Computed values

According to PBE, CuMnS2 (I-42d) has a maximum on-site magnetic moment of 3.58 μ_B, a magnetization of 0.62 T, a Fermi-level spin polarization magnitude of 100 % and a magnetic energy difference ΔE = E_other − EFM (lowest-energy other order) of 15 meV per magnetic atom.

At the optB88-vdW level, 2H-AgGaO2 (remark: doubtful) shows a harmonic average of the effective mass of holes over crystal directions of 1.343 m0.

At the HSE06 level, Sr2AuAs (Fm-3m) shows a cell volume per atom of 27.9 Å³ per atom.

According to HSE06, zircon-type LuPO4 (I41/amd) has a theoretical direct gap Eg^dir of 8.09 eV. Measurements on it find a band gap of 8.27 eV (approximate value).

At the r2SCAN+rVV10 level, the (211) surface of Ti3Pt (Pm-3n) shows a surface formation energy of 2.44 J/m2.

According to r2SCAN+rVV10, Ba2CaLaSb2 (Immm) has a ρ of 5.09 g/cm³, a cohesive energy of the solid of 3.82 eV per atom and a density of states at the Fermi level of 0.682 per eV per atom.

At the PBE level, TaVRu2 (P4/mmm) shows a ρ of 12.19 g/cm³, an energy relative to competing phases of -15 meV per atom, a cohesive energy of the solid of 7.04 eV per atom and a density of states at the Fermi level of 0.98 per eV per atom.

At the HSE06 level, AgHgGaSe3 (C2) shows a theoretical bandgap energy of 1.41 eV.